Simulation summary

Crystal, Symmetry, Method, Sizes of the largest moments within atomic spheres (Os) [μB], Sizes of the largest moments within atomic spheres (Ir) [μB], Sizes of the largest moments within atomic spheres (O) [μB]
K2IrOs3O12, C2, HSE06, 0.83, 0.24, 0.11